[r2SCAN + SOC] BiGeTe3 in P-31m (remark: The undoped crystal's own electrons and holes change the coefficient by 10 μV/K or more up to 10¹⁸ per cm³ at 300 K, up to 10¹⁹ at 600 K and up to 10²⁰ at 900 K, and the second set's often at heavier doping and lower temperature too. Those values, of which some even have their sign reversed, hang on the gap, and on giving electrons and holes the same relaxation time. r2SCAN usually makes a gap too narrow. HSE06 gives these bands a gap of 0.08 eV): intrinsic carrier density at room temperature = 3.6e+17 cm^-3, intrinsic carrier density at 600 K = 3.4e+18 cm^-3, intrinsic carrier density at 900 K = 1.3e+19 cm^-3
[r2SCAN meta-GGA] monoclinic Li3GaAl2O6 (lithium gallium aluminum oxide) in C2/m, No. 12: avg. Bader charge (Li) = 0.90 e, avg. Bader charge (Ga) = 1.96 e, avg. Bader charge (Al) = 2.58 e, avg. Bader charge (O) = -1.64 e